DFT results

Calculations on the hafnium molybdenum tantalum oxide HfMoTa2O8 in No. 10 (1 + 1 superlattice) with r2SCAN+D3(BJ) yield an energy of formation of -2.72 eV/atom.
With r2SCAN+rVV10, we obtain for K2ZrBr4Cl2 in No. 12 an energy of formation of -1.98 eV/atom.
With DFT-r2SCAN, we obtain for La6Ag3N2 in I4/mmm an interband ε2 (3 eV) of 7.3 and an interband ε2 (5 eV) of 5.5.
Calculations on the W-Mo-Cr compound W3Mo2Cr in No. 65 with DFT-r2SCAN yield an energy of formation of 0.08 eV/atom.
Calculations on L10-ordered MnIr with DFT-r2SCAN yield a thermal expansion at 300 K (a) of 9.4 ppm/K, a thermal expansion at 300 K (b) of 9.4 ppm/K and a thermal expansion at 300 K (c) of 8.4 ppm/K.
With r2SCAN+U, we obtain for Mn5V(PO4)6 in P1 a volume of 12.1 Å³/atom.
Calculations on HfSiCSn in No. 156 with DFT-PBEsol yield a density of states within about 0.2 eV of the Fermi level of 0.588 states/eV per atom and a mean Fermi velocity of 2.657 10⁵ m/s.
With PET-OMat-S (machine-learned potential), we obtain for IrPt2PdSi4 in Pm an energy of formation of -0.67 eV/atom.